DFT results

* CaCr<sub>4</sub>Al<sub>8</sub> in I4/mmm, no. 139: DFT (r2SCAN) formation energy -0.25 eV/atom
* CuGe<sub>2</sub>O<sub>3</sub>(PO<sub>4</sub>) in R3, no. 146: r²SCAN+rVV10 formation energy -1.72 eV/atom